First-principles data

Formula & Symmetry & System & expt. & Theory & Result \\
\hline
monoclinic GeS2(001) deposited on trigonal Se(10-10) & - & - & - & r²SCAN+rVV10 with HSE06 band edges & valence-band offset (GeS2 minus Se) -1.74 eV; conduction-band offset (GeS2 minus Se) 0.14 eV \\
InN (indium nitride) & F-43m, cubic & +2.4% axial strain in the [111] direction & unstrained InN (3C, F-43m): a = 4.98 Å (298 K); unstrained InN (cubic, F-43m): density = 6.97 g/cm³ (X-ray) & r2SCAN & a-axis length 5.026 angstrom; calculated density 6.744 g/cm³; mean nearest-neighbor separation 2.173 angstrom; shortest In–neighbor distance in the first coordination shell 2.173 angstrom; first-shell In bond distance (max.) 2.188 angstrom; mean lateral strain ε_lat -0.566 % \\
CoRh2Ir & I4/mmm, tetragonal & - & - & r2SCAN & density of states at the Fermi energy including spin-orbit interaction 0.92 per eV per atom; cohesive energy including spin-orbit coupling 5.37 eV per atom \\
Ca2AgCuF8 & P-1, triclinic & - & - & r²SCAN+U & principal component of the electric field gradient at the copper site -17.1 ×10²¹ V/m²; electric field gradient asymmetry η at the copper nucleus 0.15; modulus of the copper nuclear quadrupole coupling e²Qq/h 90.8 MHz; frequency of the uppermost Cu NQR line 45.6 MHz \\